Computed values

HoRh in Pm-3m was studied in r²SCAN, where its conventional cell volume equals 38.84 Å³ and its number of formula units Z equals 1.
Within HSE06+D3(BJ), monoclinic C2HgN2S2 in P21/c is found to have a conventional cell volume (Z = 2) of 268.7 Å³.